Calculated properties

Compound; Method; Unit cell volume (Z = 1) [Å³]
L12 Al3Lu; DFT (PBE); 73.66